r2SCAN shifted to the HSE06 gap + spin-orbit coupling predicts that trigonal BiGaTeO6 (P-31c, no. 163) has an onset of direct absorption at 1 per μm of 3.43 eV, a calculated onset above band gap of 0.30 eV, an onset of direct absorption at 10 per μm of 3.82 eV, a direct absorption at 589 nm of 0.00 per μm and an efficiency of an ideal solar cell 0.5 μm thick by direct absorption of 1.3 %.

r2SCAN shifted to the HSE06 gap gives trigonal LiCdRuF6 (P-31c, no. 163) an onset of direct absorption at 1 per μm of 4.33 eV, a calculated onset above band gap of 1.55 eV, an onset of direct absorption at 10 per μm of 6.93 eV, a direct absorption at 589 nm of 0.00 per μm and an efficiency of an ideal solar cell 0.5 μm thick by direct absorption of 1.8 %.

r2SCAN shifted to the HSE06 gap predicts that tetragonal RbKCl2F8 (I-4, no. 82) has an onset of direct absorption at 1 per μm of 5.54 eV, a calculated onset above band gap of 0.18 eV, an onset of direct absorption at 10 per μm of 6.25 eV, a direct absorption at 589 nm of 0.00 per μm and an efficiency of an ideal solar cell 0.5 μm thick by direct absorption of 0.0 %.

r2SCAN shifted to the HSE06 gap predicts that rhombohedral RbK2In3F12 (R-3m, no. 166) has an onset of direct absorption at 1 per μm of 6.86 eV, a calculated onset above band gap of 0.14 eV, an onset of direct absorption at 10 per μm of 7.75 eV, a direct absorption at 589 nm of 0.00 per μm and an efficiency of an ideal solar cell 0.5 μm thick by direct absorption of 0.0 %.